Q: What does r2SCAN give for rhombohedral ZnGaAsS in R3m, no. 160?
A: The elastic modulus c11 is 139 GPa, the elastic modulus c12 is 45.2 GPa, the elastic modulus c13 is 36.6 GPa, the elastic modulus c33 is 148 GPa, the elastic modulus c44 is 35.9 GPa and the elastic modulus c14 is -12.8 GPa.

Q: What does r²SCAN+rVV10 give for rhombohedral YCo in R-3m, no. 166?
A: The mean imaginary part of the interband dielectric function from 800 to 2500 nm is 28.

Task: estimate the r²SCAN+rVV10 result for HfSe3 (001) with a Cu3Ge (100) overlayer.
Answer: smallest cross-interface atomic separation 2.45 Å and interface dipole barrier -0.0330 eV

Task: estimate the r2SCAN result for Ti3C2 in C2/m.
Answer: cell volume per atom 12.1 Å³ per atom

Q: What does PBE0 give for body-centered cubic trisilver phosphate (ε_biax = +0.75% in the (001) plane)?
A: The calculated band gap is 2.50 eV.

Q: What does HISS give for Ba3SrGa4Si4 in P-6m2 (-0.75% uniaxial strain along [0001])?
A: The cell volume per atom is 25.7 Å³ per atom.

Task: estimate the HSE06 with spin–orbit coupling result for electrons in matlockite-type strontium chloride fluoride in P4/nmm, no. 129.
Answer: maximum power factor per unit relaxation time (PF/τ) for Seebeck magnitudes ≥ 100 μV/K at 600 K 10 ×10¹⁰ W/(m K² s) and maximum power factor per unit relaxation time (PF/τ) for Seebeck magnitudes ≥ 100 μV/K at 900 K 24 ×10¹⁰ W/(m K² s)

Task: estimate the r²SCAN with hybrid band edges result for a Ga0.7Si0.3O1.65 gate dielectric on InGaAs2 (remark: a learned potential made the glass; this method failed its lab check).
Answer: electron injection barrier 1.882 eV and hole injection barrier 3.63 eV

Q: What does r²SCAN with spin–orbit coupling give for monoclinic Cu2HgSnTeS3 in Cm, no. 8 (remark: The undoped crystal's own electrons and holes change the coefficient by 10 μV/K or more up to 10¹⁹ per cm³ at 300 K, up to 10²⁰ at 600 K and up to 10²⁰ at 900 K, and the second set's often at heavier doping and lower temperature too. Those values, of which some even have their sign reversed, hang on the gap, and on giving electrons and holes the same relaxation time. r2SCAN usually makes a gap too narrow. HSE06 gives these bands a gap of 0.51 eV)?
A: The intrinsic S at 300 K is -55 μV K⁻¹, the intrinsic S at 600 K is -65 μV K⁻¹ and the intrinsic S at 900 K is -66 μV K⁻¹.

Task: estimate the r2SCAN result for Pd8Cu in I4/mmm.
Answer: σ_abs/V for a small spherical nanoparticle in water at λ = 400–700 nm 15 μm²/μm³ and σ_abs/V for a small spherical nanoparticle in water at λ = 700–1350 nm 3.0 μm²/μm³

Q: What does r2SCAN give for tetragonal CaYPd2 in P4/mmm, no. 123?
A: The ħω_p is 5.47 eV, the Fermi velocity vF (rms) is 7.08 ×10⁵ m/s, the ρλ is 12.6 ×10⁻¹⁶ Ω m², the minimum plasma frequency is 5.41 eV, the max. plasma freq. is 5.59 eV and the ρλ along the most favorable axis is 11.8 ×10⁻¹⁶ Ω m².

Q: What does r2SCAN give for Ca2RhB10 in Pbam?
A: The average Bader charge of Ca is 1.52 e, the average Bader charge of Rh is -0.34 e and the average Bader charge of B is -0.27 e.

Measurements on GeTe2 (phase not stated) find an optical gap of 0.81 eV (film, annealed at 160 °C, partly crystallised, Tauc plot).
Q: What does PBEsol give for trigonal germanium ditelluride (GeTe2) in P-3m1, no. 164 (using the PtTe2 cell parameters)?
A: The calculated band gap is 0.00 eV.

Q: What does r2SCAN give for ScCu2Zn2 in I4/mmm?
A: The cell volume per atom is 15.3 Å³ per atom.

Q: What does MACE-MPA-0 (machine-learned potential) give for triclinic Mg4ZrTiO8 in P-1, no. 2?
A: The bulk modulus B is 132 GPa.

In experiments on PbZr0.5Ti0.5O3 (alloy), the bulk modulus is 76 GPa (ceramic, sample possibly porous).
Task: estimate the r2SCAN result for tetragonal lead zirconate titanate 50/50 (Pb2ZrTiO6) in I4mm, no. 107.
Answer: calculated change in the smallest direct energy gap per unit volumetric strain 4.18 eV and inverse volume compressibility 96.4 GPa

Q: What does WC give for tetragonal HfFeAuSi2 in I-4m2, no. 119?
A: The formation enthalpy is -0.34 eV per atom.

Q: What does r²SCAN+U give for trigonal Rb3ZnMn2F9 in P-3m1, no. 164?
A: The me* (DOS) is 0.49 m_0, the CB effective density of states at 300 K is 8.6e+18 cm^-3, the ΔE to next CB (same spin) is 1.49 eV, the effective mass (holes) is 22 m_0, the mh* (DOS) is 31 m_0 and the Nv at 300 K is 4.3e+21 cm^-3.

Q: What does r²SCAN with HSE06's shift give for a-ITO (Sn:In = 76:24) (remark: a learned potential made the glass)?
A: The calculated Tauc bandgap Eg is 2.071 eV and the n at 633 nm is 2.131.

Q: What does r²SCAN with spin–orbit coupling give for holes in CaLaGaO4 in Pnma (remark: The holes are so heavy that they may hop rather than move in bands, which the calculation assumes)?
A: The S at carrier concentration 1e+18 cm⁻³ and T = 300 K is 720 μV K⁻¹, the S at carrier concentration 1e+19 cm⁻³ and T = 300 K is 522 μV K⁻¹, the S at carrier concentration 1e+20 cm⁻³ and T = 300 K is 326 μV K⁻¹ and the S at carrier concentration 1e+21 cm⁻³ and T = 300 K is 144 μV K⁻¹.

Q: What does r2SCAN give for Mg2Zn3SSe4 in R3m?
A: The me* is 0.18 m_0.

Task: estimate the mBEEF result for orthorhombic Sn2OFBr in Cmme, no. 67.
Answer: cell volume per atom 21.0 Å³ per atom

Task: estimate the r2SCAN result for orthorhombic YPTe in Pnma, no. 62.
Answer: Y 4d orbital occupancy per atom 2.0, occupied Y 4d band center relative to the Fermi level -3.28 eV, P 3p orbital occupancy per atom 3.5, occupied P 3p band center relative to the Fermi level -3.31 eV, Te 5s orbital occupancy per atom 1.7 and occupied Te 5s band center relative to the Fermi level -11.24 eV

Task: estimate the r2SCAN result for orthorhombic ScIrGa in Cmcm, no. 63.
Answer: cell volume per atom 17.1 Å³ per atom

Task: estimate the PBEsol result for hexagonal CaMgOS in P6_3mc, no. 186.
Answer: me* 0.33 m_0

Task: estimate the r2SCAN result for cubic Dy3Ni6Si2 in Im-3m, no. 229.
Answer: bulk modulus B 130 GPa

Q: What does PBEsol+DMFT give for tetragonal Pt4CoNi in P4/nmm, no. 129 (+4.5% shear deformation between [110] and [001])?
A: The highest long-lived on-site d-electron moment in the paramagnetic (PM) phase is 1.322 μB, the largest instantaneous d-shell magnetic moment is 1.798 μB and the ratio of the quasiparticle effective mass to the band mass is 2.087.

Q: What does HSE06 give for tetragonal SbGaO2Se in P4mm, no. 99 (biaxially strained by +1.5% in the (001) plane, cell otherwise fixed)?
A: The calculated minimum direct band gap is 2.352 eV, the median energy of optical excitations is 5.513 eV, the E_strained − E_unstrained is 6.309 meV atom⁻¹ and the ⟨σ∥⟩ (tension positive) is 4.147 GPa.

Q: What does r2SCAN give for tetragonal SrPtCuGa2 in P4/nmm, no. 129?
A: The shortest Cu–Ga bond length is 2.47 Å, the shortest Pt–Ga bond length is 2.53 Å and the shortest Sr–Cu bond length is 3.28 Å.

Task: estimate the r2SCAN result for monoclinic Y4Ag2In5 in P2/m, no. 10.
Answer: electric field gradient (EFG) Vzz at silver nuclei 10.7 ×10²¹ V/m² and asymmetry parameter of the electric field gradient at Ag 0.53

Q: What does r2SCAN give for the (1 1 0) surface plane of cubic Mn2Fe21B6 in Fm-3m, no. 225 (Fe termination above 4 Fe)?
A: The workfunction is 4.24 eV.

Task: estimate the PBEsol result for rhombohedral potassium hexafluorobromate(V) (KBrF6) in R-3m, no. 166.
Answer: a-axis length 7.635 Å, c-axis lattice parameter 7.326 Å, D_calc 3.138 g/cm^3 and ⟨dNN⟩ 2.011 Å